According to PET-OMAD-S (machine-learned potential), orthorhombic SnSi11 (Pmm2) has a unit-cell volume of 252.2 Å³ and a number of formula units Z of 1.

According to r²SCAN, triclinic GeC2Sn3Si2 (P1) has a cell volume V of 155.2 Å³ and a number of atoms in the cell of 8.

At the HSE06 level, rhombohedral Ba4Pb3TiO12 (R-3c) shows a unit cell volume (hexagonal axes, Z = 6) of 1770 Å³.

At the PET-OMat-S (machine-learned potential) level, PbSnSSe (R3m) shows a unit cell volume (hexagonal axes, Z = 3) of 330.0 Å³.

At the PBEsol level, monoclinic GaAl3P3As (Pm) shows a unit cell volume (8 atoms) of 167.7 Å³.

According to r²SCAN, rhombohedral Zr2Pt2Zn15 (R-3m) has a unit cell volume (hexagonal axes, Z = 3) of 844.2 Å³ and a volume per atom of 14.81 Å³.

According to rigid-ion Morse (force field), orthorhombic strontium zinc oxide (Cmcm) has a volume of the conventional unit cell (16 atoms) of 223.2 Å³.

At the HSE06 level, Au10SnGe (P-1) shows a unit cell volume of 216.8 Å³ and a number of atoms in the cell of 12.